Calculated properties

r2SCAN+rVV10 gives C12H13N3O (P-1, No. 2) a K/μ of 2.24, a v_l of 3.79 km/s, a shear sound velocity of 2.00 km/s, an average sound velocity of 2.24 km/s, a Debye characteristic temperature of 322 K and a minimum lattice contribution to the thermal conductivity of 1.0 W/m-K. DFT (r2SCAN) gives ZnIn2 (I4/mcm, No. 140) a closest Zn–Zn contact distance of 2.62 Å and a d_NN(Zn–In) of 2.99 Å. DFT (r2SCAN) predicts that Ce2YRu2 (C2/c, No. 15) has an E_f of -0.42 eV per atom. DFT (r2SCAN) gives Na2SiMoN4 (I-4, No. 82) (+4.5% biaxial strain in the (001) plane) (remark: doubtful) a m_h* (harmonic average over directions) of 1.788 m₀. r2SCAN with spin–orbit coupling gives CB electrons in ScInS3 (P2_1/m, No. 11) a thermopower S with 1e+18 carriers/cm³ at 900 K of -745 uV/K, a thermopower S with 1e+19 carriers/cm³ at 900 K of -546 uV/K, a thermopower S with 1e+20 carriers/cm³ at 900 K of -349 uV/K and a thermopower S with 1e+21 carriers/cm³ at 900 K of -162 uV/K. DFT (r2SCAN) predicts that CrAu3 (Pm-3m, No. 221) (-1% biaxial strain in the (001) plane) has a calculated E_gap of 0.00 eV. DFT (r2SCAN) gives Nb4SnB2P (P-6m2) an ε_2 at 0.5 eV excluding the intraband (Drude) term of 33, an ε_2 at 0.75 eV excluding the intraband (Drude) term of 27, an ε_2 at 1 eV excluding the intraband (Drude) term of 20, an ε_2 at 1.25 eV excluding the intraband (Drude) term of 25, an ε_2 at 1.5 eV excluding the intraband (Drude) term of 22 and an ε_2 at 2 eV excluding the intraband (Drude) term of 24. r2SCAN with spin–orbit coupling gives HgGe(PO4)2 (C2/m) a SOC-induced valence-band spin splitting of 0.00 meV, a valence-band spin-splitting strength α_v of 0.00 eV Å, a conduction-band spin splitting Δ_c of 0.00 meV and a conduction-band spin-splitting coefficient α of 0.00 eV Å. vdW-DF2 predicts that a two-dimensional (2D) nanosheet of RhPCl2 (P3m1, No. 156) (2 layers) has a cleavage energy of 0.29 J/m². DFT (r2SCAN) predicts that Tl2Sr2NpO6 (C2/m, No. 12) has an electron effective mass for density of states calculations of 2.9 m₀, a N_C (300 K) of 1.2e+20 cm⁻³, a ΔE to next CB (same spin) of 0.02 eV, an energy separation to the opposite-spin conduction band minimum of 0.07 eV, a m_dh* of 26 m₀ and a valence-band effective DOS at room temperature of 3.3e+21 cm⁻³. DFT (r2SCAN) gives Co(IO3)2 (P2_1, No. 4) a valence-band effective DOS at room temperature of 6.9e+20 cm⁻³, a separation of the two highest valence bands in the VBM spin channel of 0.00 eV and an absolute energy difference between the majority- and minority-spin VBMs of 0.73 eV. r2SCAN+rVV10 with HSE06 band edges predicts that F on Se's site in Mg3Te2Se (Cc) (in the growth that favours it most) has a formation energy (E_F = E_g/2) of 1.35 eV. DFT (r2SCAN) predicts that Li2CuP2O7 (C2/c, No. 15) has an E_f of -2.23 eV per atom. r2SCAN+D3(BJ)+SOC predicts that a (100) slab of alpha-YSF (3.7 Å film) has a surface EA of 3.12 eV. r2SCAN+D3(BJ) gives BiNbO4 (C2/c) an average ε_∞ of 6.190 and a long-wavelength refractive index n_∞ averaged over polarisation directions of 2.488. DFT (r2SCAN) predicts that FrRbAu2 (Amm2, No. 38) has an electron effective mass m* of 0.22 m₀.